Computed values

With r2SCAN, we obtain for LaTa2Fe3 [P4/mmm, no. 123] a magnitude of the La spin magnetic moment with spin-orbit coupling of 0.16 μ_B and a total spin mag. moment incl. SO coupling of 1.67 μB per formula unit.
With r2SCAN, we obtain for YTaFe4 [F-43m, no. 216] a magnitude of the Y spin magnetic moment with spin-orbit coupling of 0.36 μ_B, a magnitude of the Ta spin magnetic moment with spin-orbit coupling of 1.05 μ_B, a magnitude of the Fe spin magnetic moment with spin-orbit coupling of 2.53 μ_B and a total spin mag. moment incl. SO coupling of 7.37 μB per formula unit.
Calculations on BaMg3Au [Pm-3m, no. 221] with r2SCAN yield a magnitude of the Ba spin magnetic moment with spin-orbit coupling of 0.22 μ_B and a total spin mag. moment incl. SO coupling of 0.99 μB per formula unit.
With r2SCAN+U+rVV10, we obtain for Cs2TlCuBr5 [Cmc21, no. 36] a magnitude of the Tl spin magnetic moment with spin-orbit coupling of 0.20 μ_B.
With r2SCAN+U, we obtain for hexagonal ytterbium manganite [P63cm, no. 185] a magnitude of the Yb spin magnetic moment with spin-orbit coupling of 0.86 μ_B, a magnitude of the Mn spin magnetic moment with spin-orbit coupling of 3.25 μ_B and a total spin mag. moment incl. SO coupling of 2.25 μB per formula unit.
Calculations on UOBr3 [C2/m] with r2SCAN+rVV10 yield a magnitude of the U spin magnetic moment with spin-orbit coupling of 0.85 μ_B.
With r2SCAN, we obtain for TiVSn4 [I4/mcm, no. 140] a magnitude of the Ti spin magnetic moment with spin-orbit coupling of 1.06 μ_B, a magnitude of the V spin magnetic moment with spin-orbit coupling of 1.84 μ_B and a total spin mag. moment incl. SO coupling of 0.71 μB per formula unit.
Calculations on Cu2CdTe3O8Cl2 [P2/c, no. 13] with r2SCAN+rVV10 yield a magnitude of the Cu spin magnetic moment with spin-orbit coupling of 0.66 μ_B.
Calculations on Fr2NaPuCl6 [Fm-3m, no. 225] with r2SCAN+U yield a magnitude of the Pu spin magnetic moment with spin-orbit coupling of 4.54 μ_B and a total spin mag. moment incl. SO coupling of 4.85 μB per formula unit.
With r2SCAN+U, we obtain for BaPuCl4 [C2/c, no. 15] a magnitude of the Pu spin magnetic moment with spin-orbit coupling of 5.27 μ_B and a total spin mag. moment incl. SO coupling of 5.88 μB per formula unit.
Calculations on Ra3USe7 [Imm2, no. 44] with r2SCAN+rVV10 yield a magnitude of the U spin magnetic moment with spin-orbit coupling of 1.86 μ_B.
Calculations on Cs2BaPu2O7 [I4/mmm, no. 139] with r2SCAN yield a magnitude of the Pu spin magnetic moment with spin-orbit coupling of 2.42 μ_B.